First-principles data

r2SCAN+rVV10 gives C5H5CuN3O5 in No. 62 a ΔHf of -0.3 eV per atom. r2SCAN+rVV10 gives CdGeBr4 in No. 12 a ΔHf of -1.0 eV per atom. r2SCAN+U+rVV10 predicts that Cd2VCl6 in R-3 has a ΔHf of -1.4 eV per atom. r²SCAN predicts that triiron silicide (Fe3Si) in No. 123 has a ΔHf of -0.1 eV per atom. As measured, Fe3Si (Fm-3m) has a formation enthalpy of -93.8 kJ/mol (298 K).